compound	theory	remark	Allen-Feldman thermal conductivity at 300 K [W m-1 K-1]	thermal diffusivity at 300 K [mm²/s]
melt-quenched amorphous (SiO2)0.83(Li2O)0.17	r2SCAN+rVV10	a learned potential made the glass; this method failed its lab check; its conductivities tend to be low	1.00	0.500
melt-quenched amorphous Ge18Te12Se70 (at.%)	r2SCAN+rVV10	a learned potential made the glass; this method failed its lab check; its conductivities tend to be low	0.126	0.100
amorphous Hf36Al33Si31 oxide	r2SCAN+rVV10	a learned potential made the glass; this method failed its lab check; its conductivities tend to be low	0.743	0.337
melt-quenched amorphous (SiO2)0.758(Bi2O3)0.242	r2SCAN+rVV10	a learned potential made the glass; this method failed its lab check; its conductivities tend to be low	0.478	0.258
amorphous Ti33Bi31Ta24La12 oxide	r2SCAN+rVV10	a learned potential made the glass; this method failed its lab check; its conductivities tend to be low	0.703	0.304
amorphous Ta84Si16 oxide	r2SCAN+rVV10	a learned potential made the glass; this method failed its lab check; its conductivities tend to be low	0.620	0.307
melt-quenched amorphous ZrO2–HfO2 (53 mol% ZrO2, 47 mol% HfO2)	r2SCAN+rVV10	a learned potential made the glass; this method failed its lab check; its conductivities tend to be low	0.925	0.364
amorphous Ge9Se67S24	r2SCAN+rVV10	a learned potential made the glass; this method failed its lab check; its conductivities tend to be low	0.123	0.0959